Calculated properties

Formula	Symmetry	Method	Unit cell volume (hexagonal axes, 30 atoms) [Å³]
Ge1 Mg1 O6 Sn1 Zn1	R3, #146	MACE-MPA-0+D3(BJ) (machine-learned potential)	324.4